| Crystal | Symmetry | Functional | Remark | Result |
|---|---|---|---|---|
| GeSiO4 | P21/c | DFT (PBE) | - | conventional cell volume 107.1 Å³; number of formula units Z 2 |
| BiBaO2Cl | Cmcm | r2SCAN meta-GGA | - | volume of the conventional unit cell (20 atoms) 441.8 Å³; volume per atom 22.09 Å³ |
| wurtzite InSb | P63mc | PBE+D3 | - | unit cell volume (Z = 2) 143.5 Å³ |
| SiC | P63/mmc | DFT (PBEsol) | - | unit cell volume 33.38 Å³; number of atoms in the cell 4 |
| NbTaHf2Ba3O12 | R3m | HSE06 hybrid DFT | - | volume of the unit cell (hexagonal axes, 57 atoms) 815.1 Å³ |
| intermetallic Ta3Mo5 | Im-3m | EAM (force field) | - | unit cell volume 262.3 Å³; number of formula units Z 2 |
| YNiSb (yttrium nickel antimonide) | F-43m | r2SCAN+D3 | - | volume of the unit cell (Z = 4) 249.5 Å³ |
| Cd4PbS5 (cadmium lead sulfide) | R3m | DFT (PBEsol) | - | conventional cell volume (hexagonal axes) 791.6 Å³; number of formula units Z 3 |
| TaVSe5 (tantalum vanadium selenide) | I4mm | rev-vdW-DF2 | - | unit cell volume (Z = 2) 519.6 Å³ |
| PbSi3C3Sn | P3m1 | PET-OMAD-S (machine-learned potential) | - | unit cell volume (Z = 1) 125.3 Å³ |
| Ag6AmF12 (silver americium fluoride) | P-1 | r2SCAN meta-GGA | - | unit cell volume (Z = 1) 300.4 Å³ |
| cubic Li3Sb | - | vdW-DF-cx | - | volume of the unit cell (Z = 4) 285.8 Å³; volume per atom 17.86 Å³ |
| Au3SnBiSb | Cmcm | r2SCAN meta-GGA | - | unit cell volume (24 atoms) 576.9 Å³ |
| NaCl-type FeN | - | WC | not the ground state | volume of the unit cell (8 atoms) 63.41 Å³ |
| RbLiMgCl4 (rubidium lithium magnesium chloride) | I4mm | r2SCAN meta-GGA | - | volume of the unit cell (Z = 2) 382.8 Å³ |
| AuC6 (gold carbide) | P6/mmm | PET-OMAD-S (machine-learned potential) | - | cell volume V 87.44 Å³; number of atoms in the cell 7; volume per atom 12.49 Å³ |